monoclinic As3 Hf1 La1 Mg1 (P2_1/m) / PET-MAD-S 1.6 (machine-learned potential) / shear modulus (Hill average) 34.36 GPa / Young's modulus (Hill average) 87.58 GPa / Poisson's ratio (Hill average) 0.274 / longitudinal speed of sound in a polycrystal 4.075 km/s / transverse speed of sound in a polycrystal 2.272 km/s / elastic Debye temperature 262.8 K
Li4Zn3S5 (P-4m2) / HSE06 / calculated band gap 3.59 eV
monoclinic Au1 Sb1 Sr1 Te3 (P2_1/m) / r2SCAN+rVV10 shifted to the HSE06 gap / refractive index at 589 nm (at 42° from a) 4.69 / refractive index at 589 nm (along b) 4.83 / refractive index at 589 nm (at 31° from c) 5.05
orthorhombic H10 Mg3 Rb4 (Cmce), native Rb interstitial (Rb_i), in equilibrium with the phases into which the crystal would decompose / r2SCAN with HSE06 band edges (remark: further charges may be stable) / formation energy with Fermi level in mid gap 0.94 eV